When a H interstitial in orthopyroxene MgGeO$_3$ is calculated with DD-RSH-CAM, the (+1/-1) transition level above the valence band is 5.87 eV and the (+1/-1) transition level below the conduction band is 1.28 eV.

When substitutional Li on the Sn site in rutile SnO$_2$ is calculated with HSE06 (remark: further charges may be stable), the (-1/-2) double acceptor level above the valence band is 1.62 eV, the (-1/-2) double acceptor level below the conduction band is 1.22 eV, the (-2/-3) triple acceptor level above the valence band is 1.78 eV and the (-2/-3) triple acceptor level below the conduction band is 1.06 eV.

We ran HSE06 on a pair made of substitutional Mg on the Zn site and substitutional Sn on the Zn site in B4 ZnO (remark: at or just beyond a band edge in HSE06) and found that its (+1/0) donor level above the valence band is 2.59 eV and its (+1/0) donor level below the conduction band is -0.06 eV.

We ran HSE06 on substitutional Al on the Si site in SrSnSi$_3$O$_9$ (P$\bar{6}$c2) (remark: further charges may be stable) and found that its (0/-1) acceptor level above the valence band is 1.09 eV and its (0/-1) acceptor level below the conduction band is 4.63 eV.

We ran r²SCAN with HSE06 band edges on substitutional Al on the Zn site in MgZnSeS (P3m1) and found that its (+1/0) donor level above the valence band is 2.81 eV and its (+1/0) donor level below the conduction band is 0.04 eV.

When N on S's site in CoSbS3 (Pnma) (site 4c at 0.28 0.25 0.21) is calculated with HSE06, the (0/-1) acceptor level above the valence band is 0.01 eV and the (0/-1) acceptor level below the conduction band is 1.04 eV.

We ran HSE06 on a pair made of substitutional Mg on the Sc site and substitutional Zr on the Sc site in cubic Sc$_2$O$_3$ and found that its (+1/0) donor level above the valence band is 0.47 eV, its (+1/0) donor level below the conduction band is 5.23 eV, its (0/-2) transition level above the valence band is 5.42 eV and its (0/-2) transition level below the conduction band is 0.27 eV.

We ran DD-RSH-CAM on a N-on-O antisite defect in Ba$_3$P$_6$O$_6$N$_8$ (P$\bar{3}$) and found that its (+1/0) donor level above the valence band is 0.89 eV, its (+1/0) donor level below the conduction band is 6.54 eV, its (0/-1) acceptor level above the valence band is 2.35 eV and its (0/-1) acceptor level below the conduction band is 5.08 eV.

When a pair made of substitutional Al on the Ga site and substitutional Zn on the Ga site in monoclinic Ga$_2$O$_3$ is calculated with r²SCAN, the (+1/0) donor level above the valence band is -0.01 eV and the (0/-1) acceptor level above the valence band is 0.40 eV.

We ran HSE06 on substitutional Nb on the Ti site in Ca$_2$Ti$_3$O$_8$ (C2/m) (site 4h at 0 0.27 0.5) (remark: further charges may be stable) and found that its (+1/0) donor level above the valence band is 3.80 eV and its (+1/0) donor level below the conduction band is 0.62 eV.

When Cl on S's site in CsPrS2 (R-3m) is calculated with r²SCAN+rVV10 with HSE06 band edges (remark: further charges may be stable; 4f levels left out), the (+1/0) donor level above the valence band is 2.96 eV and the (+1/0) donor level below the conduction band is 0.04 eV.

When Zn vacancy in Zn3SeS2 (Cc) (site 4a at 0.02 0.24 0.5) is calculated with r²SCAN with HSE06 band edges, the (-1/-2) double acceptor level above the valence band is 1.19 eV and the (-1/-2) double acceptor level below the conduction band is 1.79 eV.

We ran r²SCAN with HSE06 band edges on substitutional La on the Ta site in B-Ta$_2$O$_5$ (C2/c) and found that its (+2/0) transition level above the valence band is 1.15 eV, its (+2/0) transition level below the conduction band is 3.54 eV, its (0/-2) transition level above the valence band is 1.59 eV and its (0/-2) transition level below the conduction band is 3.10 eV.

We ran HSE06 on Ag on Cd's site in AgCdInSe3 (Cm) and found that its (0/-1) acceptor level above the valence band is 0.06 eV and its (0/-1) acceptor level below the conduction band is 0.68 eV.

When a vacant Cl site in matlockite-type NdOCl is calculated with HSE06 (remark: further charges may be stable; 4f levels left out), the (+1/0) donor level above the valence band is 4.82 eV, the (+1/0) donor level below the conduction band is 1.25 eV, the (0/-1) acceptor level above the valence band is 5.34 eV and the (0/-1) acceptor level below the conduction band is 0.73 eV.

When substitutional W on the Sb site in Sr$_3$Al$_3$Ge$_2$SbO$_{14}$ (P321) is calculated with r²SCAN with HSE06 band edges, the (0/-1) acceptor level above the valence band is 5.09 eV.